Simulation summary

## trigonal NbHfCN (space group P3m1)
PET-MAD-S 1.6 (machine-learned potential) results
isotropic shear modulus μ (Hill approximation): 165.4 GPa
polycrystalline Young's modulus (Hill): 406.0 GPa
elastic stiffness coefficient c11: 469.7 GPa
elastic stiffness coefficient c12: 128.1 GPa
elastic stiffness coefficient c13: 122.0 GPa
elastic stiffness coefficient c33: 556.0 GPa

## cubic GaCo (space group P213)
PBEsol+SOC results
calculated band gap Eg: 0.0 eV

## monoclinic ordered GeSe0.25S0.75 (001) (space group Pm), outermost layer S, subsurface Ge, Ge and Se, from the bulk band edges
r2SCAN+rVV10 results
surface EA: 4.4 eV

## monoclinic Cu2AgF4 (space group C2/c)
DFT (r2SCAN) results
G-modulus: 10.7 GPa
E-modulus: 30.3 GPa
transverse contraction ratio: 0.42
ρ: 5.91 g cm⁻³
K: 48.7 GPa

## tetragonal Mg2As (space group I4/mmm)
DFT (r2SCAN) results
plasma frequency ωp: 2.38 eV
RMS Fermi velocity: 5.12 ×10⁵ m/s
λ × ρ0: 46.0 ×10⁻¹⁶ Ω m²
minimum unscreened plasma frequency: 1.87 eV
maximum plasma energy ħω_p: 2.60 eV
product of resistivity and electron mean free path along the most favourable axis: 40.8 ×10⁻¹⁶ Ω m²

## tetragonal HfGeO4 (space group I41/a), Ge_i
r2SCAN with HSE06 band edges results
remark: further charges may be stable
FWHM at 300 K of the luminescence from hole capture by a centre of charge 0: 0.76 eV

## a-Si23La12.8Al1.9O50.4N11.8
r2SCAN+rVV10 results
remark: a learned potential made the glass
high-frequency dielectric constant: 3.36
static dielectric constant ε0: 12.9

## rhombohedral AlGaZn3Se6 (space group R3), Mg_Ga
r2SCAN with HSE06 band edges results
remark: further charges may be stable
ZPL position for electron capture by a center of charge 0: 2.02 eV
lattice relaxation energy for electron capture by the 0 charge state: 0.44 eV
average vibrational quantum for electron capture by a centre of charge 0: 21 meV
lower bound on the Huang–Rhys factor S for electron capture in charge state 0: 21.0
classical electron capture barrier for charge state 0: 1.42 eV
emission maximum assuming radiative electron capture by a center of charge 0: 1.58 eV

## monoclinic CuTe2I (space group P21/c)
r2SCAN+rVV10 results
exfoliation energy: 20.1 meV/Å²
E_exfol/atom: 109 meV per atom
monolayer ionization energy: 5.31 eV

## cubic CoTa7 (space group Im-3m), at the lattice parameters of V7Co
HISS results
magnetic moment: 0.1 μB/atom

## rhombohedral In4NPSb2 (space group R3m), (0001) biaxial strain, ε∥ = +3%, ε⊥ = 0
DFT-PBEsol results
calculated band gap Eg: 0.0 eV

## hexagonal PbInLa6Ge (space group P-6)
DFT-PBEsol results
electronic density of states near the Fermi level (within about 0.4 eV): 1.201 states/eV per atom
ΔE_mix vs. P-62m La6InGe2 and P-62m La6InPb2: 2.173 meV per atom

## orthorhombic Nb11Hf (space group Cmmm)
DFT (r2SCAN) results
compression modulus: 165 GPa

## cubic BiCoTi (space group F-43m), holes
r2SCAN+SOC results
remark: The undoped crystal's own electrons and holes change the coefficient by 10 μV/K or more up to 10¹⁹ per cm³ at 900 K, and the second set's often at heavier doping and lower temperature too. Those values hang on the gap, and on giving electrons and holes the same relaxation time. HSE06 gives these bands a gap of 1.10 eV
thermoelectric power at 600 K and a carrier density of 1e+18 cm⁻³: 764 μV/K
thermoelectric power at 600 K and a carrier density of 1e+19 cm⁻³: 569 μV/K
thermoelectric power at 600 K and a carrier density of 1e+20 cm⁻³: 375 μV/K
thermoelectric power at 600 K and a carrier density of 1e+21 cm⁻³: 206 μV/K

## rhombohedral Sr6YRhB6O18 (space group R-3), at 300 kelvin
DFT (r2SCAN) results
phononic part of the thermal conductivity: 2.2 W/m-K
isotopically pure lattice thermal conductivity: 2.2 W/m-K
lattice thermal conductivity κL for 100 nm grains: 1.8 W/m-K
phonon thermal diffusivity: 0.96 mm²/s
ρc_v: 2.28 MJ/(m³ K)
heat-capacity-weighted anharmonic linewidth (% of frequency): 2.4

## tetragonal MoCuTeO6 (space group P-421m)
r2SCAN+rVV10 results
energy above the ground-state hull: 64 meV per atom
atomization energy per atom: 4.74 eV per atom
ρ: 5.51 g cm⁻³
E_form (SOC): -1.429 eV per atom

## monoclinic AgLaSrS3 (space group P21/m), at 300 kelvin
r2SCAN+rVV10 results
κL along a: 1.1 W/m-K
lattice contribution to the b-axis thermal conductivity: 1.4 W/m-K
phonon thermal conductivity parallel to c: 1.1 W/m-K

## Cu6Sn5(001)/cubic CdSe(110) interface
r2SCAN+rVV10 results
remark: this method failed a lab check: work of separation
W_sep: 0.90 J/m2

## amorphous Ta68Ga17Ge15 oxide
r2SCAN+rVV10 results
remark: a learned potential made the glass
mass density: 6.667 g cm⁻³
E-modulus: 85.274 GPa
average cation coordination number: 5.163
mean bond length: 1.918 Å
E_form: -2.696 eV per atom

## rhombohedral Co2Fe2Mn3 (space group R3m)
MEAM (force field) results
elastic stiffness coefficient c44: 44.78 GPa
νH: 0.355
isotropic aggregate VP: 5.496 km s⁻¹
shear sound speed (polycrystalline): 2.607 km s⁻¹
Debye temperature from elastic constants: 384.2 K

## La2Sc2Ge2C (space group I4/mmm)
DFT (r2SCAN) results
CIE 1976 lightness: 69
redness (a*): 2
CIELAB b*: 3
colour coordinate C* (CIELAB): 4

## monoclinic TiAl2Cl8 (space group C2/c)
r2SCAN+U+rVV10 and HSE06 results
wavenumber of the most intense infrared band: 468 cm⁻¹
intensity of the strongest infrared line: 600 km/mol
ΣI_IR: 2100 km/mol
maximum polar-mode LO frequency ωLO: 572 cm⁻¹

## monoclinic MnSrLiCl6 (space group C2)
r2SCAN+U+rVV10 results
electron band mass: 4.90 mₑ

## tetragonal CrTi2Ge2 (space group P4/mbm)
DFT (r2SCAN) results
Ti 3d partial density of states at the Fermi level per eV per Ti atom: 0.98
Cr 3d partial density of states at the Fermi level per eV per Cr atom: 0.87
Ge 4s partial density of states at the Fermi level per eV per Ge atom: 0.030
Ge 4p partial density of states at the Fermi level per eV per Ge atom: 0.13

## ZrGe on Si(110)
r2SCAN with HSE06 band edges results
φBn: 0.453 eV
φBp: 0.666 eV

## monoclinic NiW3P4 (space group Pm)
DFT (r2SCAN) results
electronic density of states N(EF) with SO coupling: 0.56 per eV per atom
cohesive energy including spin-orbit coupling: 5.46 eV per atom

## VSb (space group Pmma)
r2SCAN+rVV10 results
mean Bader basin volume V_Bader of V: 12.2 Å^3
mean Bader basin volume V_Bader of Sb: 28.0 Å^3

## Pmmn Ag3Sn(100) on P63/mmc MoTe2(0001)
r2SCAN+rVV10 results
shortest nearest-neighbor distance across the interface: 3.00 Å
interface dipole (ID): 0.30 eV

## CsRbAuP (space group P21/m)
r2SCAN+D3(BJ)-ATM results
electron band mass: 0.38 mₑ

## cubic EuLiFr2Br6 (space group Fm-3m)
r2SCAN+rVV10 results
energy above the ground-state hull: 0.0 meV per atom
ρ: 5.26 g cm⁻³
E_form (SOC): -1.943 eV per atom

## cubic PbLi3 (space group Fm-3m)
PBEsol+SOC results
relative increase in electrical resistivity with temperature at 300 K: 0.37 % per K
77 K resistivity: 3.6 micro-ohm cm
8 nm wire resistivity at 300 K along the best of three axes: 36 micro-ohm cm
current-weighted electron mean free path at 300 K: 7.3 nm
Drude relaxation time at 300 K: 9.6 fs
electronic heat conductivity λe at 300 K by the Wiedemann–Franz–Lorenz law: 33 W/m-K

## trigonal Ru2Ni2La3P4 (space group P-3m1)
DFT (r2SCAN) results
compression modulus: 127 GPa